Computed values

Crystal  Symmetry  Functional  Remark  Result
MgPd4Zn2Ga  P4/mmm, #123  PBEsol  doubtful: it relaxed to a cell whose proportions differ from the given one's by over 8%  unit cell volume 113.9 Å³; number of atoms in the cell 8
Na5CuN2  I4/mmm  WC  -  unit cell volume (Z = 2) 368.4 Å³
YZn3N3  R3m  HSE06  -  conventional cell volume (hexagonal axes, Z = 3) 259.1 Å³; volume per atom 12.34 Å³
Au9Cu2Ag  Cmmm, #65  PET-OMat-S (machine-learned potential)  -  unit-cell volume 406.8 Å³; number of formula units Z 2
Ga4BAs5  R3m  MACE-MPA-0 (machine-learned potential)  -  conventional cell volume (hexagonal axes, 30 atoms) 653.8 Å³
LiCoNbO4  P212121, #19  r2SCAN+U  -  cell volume V (Z = 8) 624.4 Å³
HfNb2Cu  P4/nmm, #129  r²SCAN  -  cell volume (Z = 2) 138.8 Å³
Pb3O2  P4/nmm  r2SCAN+rVV10  -  cell volume V 1759 Å³; number of formula units Z 16; volume per atom 21.99 Å³
SeS7  C2/c, #15  r2SCAN+rVV10  -  cell volume V (64 atoms) 1640 Å³
BaB2HfO6  R-3, #148  MS1  -  volume of the conventional unit cell (hexagonal axes, 30 atoms) 393.7 Å³; volume per atom 13.12 Å³
V3Pd5  Cmmm  r²SCAN  -  conventional cell volume (16 atoms) 234.2 Å³
monoclinic AlGaO3  C2/m, #12  PBE  -  volume of the unit cell 209.1 Å³; number of atoms in the cell 20
zirconium monosilicide (ZrSi)  Cmmm, #65  MACE-MPA-0 (machine-learned potential)  -  volume of the unit cell 72.85 Å³; number of formula units Z 2
Sr3Ag2Mg2P4  P-3m1, #164  CAM-B3LYP  -  unit cell volume 259.1 Å³; number of atoms in the cell 11
ytterbium dirhodium disilicide (YbRh2Si2)  I4/mmm, #139  PBE  -  cell volume V 165.3 Å³; number of formula units Z 2; volume per atom 16.53 Å³
Ba2BO3Br  P-3m1, #164  MACE-MPA-0 (machine-learned potential)  -  volume of the unit cell 303.6 Å³; number of formula units Z 2
CaPt7Bi2P2  I4/mmm, #139  r²SCAN  -  volume of the unit cell 466.8 Å³; number of atoms in the cell 24
Hf2Ir  I4/mmm, #139  SG4  -  unit cell volume (6 atoms) 109.3 Å³
Ti6AlPb  P-3m1, #164  PET-OMAD-S (machine-learned potential)  -  volume of the conventional unit cell (Z = 2) 272.7 Å³
Zr3NiSi4  Pm, #6  PBEsol  -  cell volume V 130.0 Å³; number of atoms in the cell 8; volume per atom 16.25 Å³
Ag3AlO3  R32, #155  r²SCAN  -  unit cell volume (hexagonal axes) 313.0 Å³; number of formula units Z 3
CaY2Ag2Au  I4mm, #107  MACE-MPA-0 (machine-learned potential)  -  unit cell volume 586.9 Å³; number of formula units Z 4; volume per atom 24.45 Å³
Cu2ZnGeTe3S  Cm, #8  HSE06  -  volume of the conventional unit cell (Z = 2) 401.8 Å³; volume per atom 25.11 Å³
Ba2Cu2Cd2Te5  C2/m, #12  GAM  -  volume of the unit cell 782.3 Å³; number of atoms in the cell 22